Within DFT-PBEsol, CuAl7 in C2/m is found to have a conventional cell volume of 247.2 Å³ and a number of atoms in the cell of 16. Within DFT-PBEsol, MgHg4STeSe3 in Pm is found to have a conventional cell volume of 577.5 Å³ and a number of formula units Z of 2. TeSe in F-43m was studied in DFT-PBEsol, where its conventional cell volume (8 atoms) equals 289.4 Å³ and its volume per atom equals 36.17 Å³. Within DFT (r2SCAN), Y5BiS4 in C2/m is found to have a conventional cell volume of 461.8 Å³ and a number of atoms in the cell of 20. HfTaNbC3 in P3m1 was studied in PET-OMat-S (machine-learned potential), where its conventional cell volume (6 atoms) equals 70.14 Å³. LaY2AlC in P4/mmm was studied in DFT (r2SCAN), where its conventional cell volume (5 atoms) equals 125.7 Å³. Within r2SCAN+rVV10, GdCCl in C2/m is found to have a conventional cell volume (Z = 4) of 243.8 Å³. Within PET-OMat-S (machine-learned potential), SrZrPt4 in F-43m is found to have a conventional cell volume (24 atoms) of 453.4 Å³. Within r2SCAN+U, NiCo2MnO6 in R3 is found to have a conventional cell volume (hexagonal axes, 30 atoms) of 270.6 Å³ and a volume per atom of 9.020 Å³. Within BEEF-vdW, Ba2AgIn4Al3 in P-4m2 is found to have a conventional cell volume (Z = 1) of 276.1 Å³. Within r2SCAN+rVV10, Cu2AlBS4 in Pmn21 is found to have a conventional cell volume of 255.8 Å³, a number of formula units Z of 2 and a volume per atom of 15.99 Å³. Within r2SCAN+rVV10, Ba5Nb4O15 in P-3m1 is found to have a conventional cell volume (Z = 1) of 341.8 Å³ and a volume per atom of 14.24 Å³. Pu2MnH6 in Fm-3m was studied in DFT (r2SCAN), where its conventional cell volume (36 atoms) equals 360.0 Å³. RhPt in P4/mmm was studied in vdW-DF-cx, where its conventional cell volume equals 28.92 Å³, its number of atoms in the cell equals 2 and its volume per atom equals 14.46 Å³. KCaCoCl5 in C2/c was studied in r2SCAN+U+rVV10, where its conventional cell volume (Z = 4) equals 899.2 Å³. Within PET-OMAD-S (machine-learned potential), ScNi in Pm-3m is found to have a conventional cell volume of 30.40 Å³, a number of formula units Z of 1 and a volume per atom of 15.20 Å³.